According to r2SCAN+D3(BJ), InAl2Se3 (space group C2/m, No. 12) has a unit cell volume (Z = 4) of 641.8 Å³.

At the DFT-r2SCAN level, Na2ScGaS4 (space group I-4, No. 82) shows a unit cell volume of 397.3 Å³ and a number of atoms in the cell of 16.

At the r2SCAN+SOC level, LaPtGe3 (space group I4mm, No. 107) shows a unit cell volume of 202.8 Å³ and a number of formula units Z of 2.

According to rev-vdW-DF2, Mg2Ge2Se3Te3 (space group Cm, No. 8) has a unit cell volume of 535.5 Å³ and a number of formula units Z of 2.

According to optB88-vdW, TiTa2W3 (space group P2/m, No. 10) has a unit cell volume (Z = 1) of 100.5 Å³.

According to r2SCAN+rVV10, Cs2SiSb2 (space group C2/c) has a unit cell volume (20 atoms) of 821.8 Å³.

According to DFT-PBE, Cs5SrCaP3 (space group I-4m2) has a unit cell volume (Z = 2) of 784.5 Å³.

According to DFT-PBEsol, Au2CuGe4 (space group R-3m, No. 166) has a unit cell volume (hexagonal axes) of 386.3 Å³, a number of atoms in the cell of 21 and a volume per atom of 18.40 Å³.

According to DFT-PBEsol, Pb5Ge3O8 (space group I4mm, No. 107) has a unit cell volume (Z = 2) of 548.3 Å³ and a volume per atom of 17.13 Å³.

According to DFT-r2SCAN, CaRhGa6 (space group P4/mmm, No. 123) has a unit cell volume of 147.8 Å³ and a number of formula units Z of 1.

At the DFT-PBE level, BV2 (space group P-3m1) shows a unit cell volume of 34.40 Å³ and a number of formula units Z of 1.

According to DFT-PBEsol, Sb4P3Se (space group Pm, No. 6) has a unit cell volume (Z = 1) of 185.2 Å³.